orthorhombic Na$_{2}$EuZnSb$_{2}$ (Pmc2$_{1}$, #26) by r2SCAN+rVV10 => ΔH$_{f}$ -0.73 eV atom⁻¹